[r²SCAN+rVV10] C18H8F16I2N4 [P-1]: I-site Vzz = 128 ×10²¹ V/m², EFG asymmetry (I) = 0.01, magnitude of CQ(I) = 2132 MHz, highest NQR transition frequency for I = 640 MHz
[HSE06 + spin-orbit coupling] Fe2P-type barium iodide, CB electrons: absolute Seebeck coefficient S(T = 300 K) at doping level N = 1e+18 cm⁻³ = -409 uV/K, absolute Seebeck coefficient S(T = 300 K) at doping level N = 1e+19 cm⁻³ = -218 uV/K, absolute Seebeck coefficient S(T = 300 K) at doping level N = 1e+20 cm⁻³ = -71 uV/K
[r²SCAN+rVV10 and r²SCAN] ordered Hg0.5Cd0.5Te [Cm]: k²_max (thickness-shear mode) = 0.5 %, maximum clamped-film piezoelectric constant e31,f = 0.18 C/m2, maximum harvesting FOM (e31,f)²/(ε_0ε_r) = 0.2 GPa
[DFT (PBEsol)] WCuAl2 [P4/mmm]: D(E) averaged from about 0.2 eV below to about 0.2 eV above EF = 0.670 states/eV per atom, avg. Fermi velocity vF = 3.471 10⁵ m/s, isotropic shear modulus μ (Hill approximation) = 74.30 GPa, Young's modulus E in the Hill approximation = 194.6 GPa, C11 = 216.8 GPa, C12 = 147.2 GPa
[r2SCAN meta-GGA] MnNp3N6 [Cmc21]: saturation magnetization = 0.86 T, spin polarization at EF = 100 %
[r2SCAN meta-GGA] B35 CoSn: volume per atom = 17.1 Å³ per atom
[r²SCAN+U] MnRu2O6 [P-31m]: stabilisation energy of the lowest-energy order found (collinear or non-collinear) with respect to the candidate's own magnetic order = 0.0 meV per magnetic atom, stabilisation energy of non-collinear magnetic order at fixed crystal structure = 0.0 meV per magnetic atom, noncollinear stabilization energy relative to the most stable collinear configuration = 0.0 meV per magnetic atom, noncoplanar energy gain ΔE vs. the lowest collinear or coplanar spin arrangement = 0.0 meV per magnetic atom, magnetisation with non-collinear order allowed = 0.12 T, net magnetisation per magnetic atom with non-collinear spins allowed = 0.33 Bohr magnetons
[r2SCAN meta-GGA] Pd2Ag3Au2 [C2/m]: palladium 4d occupation number per atom = 9.5, mean energy of the filled palladium 4d states measured from the Fermi level = -2.13 eV, silver 4d occupation number per atom = 9.9, mean energy of the filled silver 4d states measured from the Fermi level = -4.52 eV, gold 5d occupation number per atom = 9.8, mean energy of the filled gold 5d states measured from the Fermi level = -4.21 eV